Computed values

Within DFT-HSE06, orthorhombic Ba2Mg2SSe3 in Pmm2 is found to have a ⟨d_NN⟩ for Se of 2.603 Å.